Computed values

Sr₂TbRuO₆ (space group P2₁/c, no. 14) by r²SCAN => rms displacement at 298 K (Sr, a) 0.087 Å, rms displacement at 298 K (Sr, b) 0.089 Å, rms displacement at 298 K (Sr, c) 0.088 Å, rms displacement at 298 K (Tb, a) 0.063 Å, rms displacement at 298 K (Tb, b) 0.062 Å, rms displacement at 298 K (Tb, c) 0.064 Å
YWB₄ (space group Pbam, no. 55) by r²SCAN => rms displacement at 298 K (Y, a) 0.053 Å, rms displacement at 298 K (Y, b) 0.053 Å, rms displacement at 298 K (Y, c) 0.052 Å, rms displacement at 298 K (W, a) 0.041 Å, rms displacement at 298 K (W, b) 0.041 Å, rms displacement at 298 K (W, c) 0.042 Å
YScOSe2 (space group P4/nmm) by r²SCAN => rms displacement at 298 K (Y, c) 0.111 Å, rms displacement at 298 K (Y, perpendicular to c) 0.076 Å, rms displacement at 298 K (Sc, c) 0.101 Å, rms displacement at 298 K (Sc, perpendicular to c) 0.092 Å, rms displacement at 298 K (O, c) 0.117 Å, rms displacement at 298 K (O, perpendicular to c) 0.073 Å
TaS₃ (space group C2/m, no. 12) by r2SCAN+rVV10 => rms displacement at 298 K (Ta, a) 0.082 Å, rms displacement at 298 K (Ta, b) 0.068 Å, rms displacement at 298 K (Ta, c) 0.075 Å, rms displacement at 298 K (S, a) 0.094 Å, rms displacement at 298 K (S, b) 0.081 Å, rms displacement at 298 K (S, c) 0.090 Å
stannite Cu₂ZnGeS₄ by r²SCAN => rms displacement at 298 K (S, c) 0.088 Å, rms displacement at 298 K (S, perpendicular to c) 0.090 Å
ErAsTe (space group Pnma, no. 62) by r²SCAN => rms displacement at 298 K (Te, a) 0.081 Å, rms displacement at 298 K (Te, b) 0.075 Å, rms displacement at 298 K (Te, c) 0.081 Å
CsAuTe (space group Pmma, no. 51) by r2SCAN+rVV10 => rms displacement at 298 K (Cs, a) 0.175 Å, rms displacement at 298 K (Cs, b) 0.162 Å, rms displacement at 298 K (Cs, c) 0.190 Å, rms displacement at 298 K (Au, a) 0.162 Å, rms displacement at 298 K (Au, b) 0.170 Å, rms displacement at 298 K (Au, c) 0.156 Å
Y₂GeO₅ (space group C2/c, no. 15) by r²SCAN => rms displacement at 298 K (Y, a) 0.071 Å, rms displacement at 298 K (Y, b) 0.076 Å, rms displacement at 298 K (Y, c) 0.069 Å, rms displacement at 298 K (Ge, a) 0.065 Å, rms displacement at 298 K (Ge, b) 0.067 Å, rms displacement at 298 K (Ge, c) 0.075 Å
SrMg₂Ga₂N₄ (space group Cm, no. 8) by r²SCAN => rms displacement at 298 K (Ga, a) 0.064 Å, rms displacement at 298 K (Ga, b) 0.063 Å, rms displacement at 298 K (Ga, c) 0.062 Å, rms displacement at 298 K (N, a) 0.074 Å, rms displacement at 298 K (N, b) 0.069 Å, rms displacement at 298 K (N, c) 0.074 Å